compound  space group  system  functional  remark  result
Ag3NbPdPt  P1, triclinic  -  LAK  doubtful: it includes the strain energy of another functional's geometry  E − E(Pm ordering) 2.179 meV per atom
AlCuTe4Zn2  I-42m, tetragonal  Si_Al center  r²SCAN+rVV10 with HSE06 band edges  -  charge-state transition level (+/0) referenced to the VBM 1.35 eV; donor ionization energy (+/0) 0.91 eV; acceptor ionization energy (0/-) 1.49 eV; charge-state transition level (0/-) under the CBM 0.76 eV
cubic O2Zr  Fm-3m, cubic  O 1s core level, reference: IrO2, in space group 136  r²SCAN  -  binding energy EB (E_VBM = 0) 528.01 eV; ΔBE -1.99 eV; initial-state term of the binding energy shift ΔEB -3.42 eV; final-state contribution to the core-level shift 1.42 eV
Gd2O6S  C2/c, monoclinic  -  HSE06  -  calculated lowest direct bandgap 7.05 eV
Ca2LiNSe  P4/mmm, tetragonal  -  r²SCAN  -  volume 18.4 A^3/atom
spinel LiTi2O4  Fd-3m  double counting: following, kelvin: 600  r²SCAN+DMFT at 600 K, paramagnetic  -  Eg (DMFT, paramagnetic) 0.0 eV; mass enhancement m*/m from DFT+DMFT 1.45
C10H10Fe  P21/c  at 2 GPa  HSEsol  -  calculated bandgap 4.87 eV
C8H10Se4  P21, monoclinic  -  r²SCAN+D3(BJ)  -  direction-averaged hole mass mh (harmonic mean) 1.712 m_e
F12Fr2NaRh3  R-3m, rhombohedral  -  r²SCAN  -  Vzz at the Fr nucleus -2.01 ×10²¹ V/m²; asymmetry parameter of the electric field gradient at Fr 0.00; Vzz at the Na nucleus -0.005 ×10²¹ V/m²; asymmetry parameter of the electric field gradient at Na 0.00; Na quadrupolar coupling constant CQ (absolute value) 0.013 MHz; highest ν_NQR(Na) 0.007 MHz
Ag4P2S7  C2/c, monoclinic  -  r²SCAN shifted to the HSE06 gap  -  refractive index extrapolated to infinite wavelength 2.46; electronic dielectric constant 6.07; refractive index n (λ = 589 nm) 2.60; long-wavelength birefringence 0.070; 589 nm birefringence 0.088; constringence 13
Co3F6O6Sb4  R3, rhombohedral  (02-21) facet, terminated by a half-occupied layer of O2F2 over 2 Sb, from the bulk band edges  r²SCAN+U  -  surface IP 6.32 eV
Cs2MnGeBr6  Fm-3m  -  r²SCAN+U+rVV10  -  average electron effective mass 0.36 m_e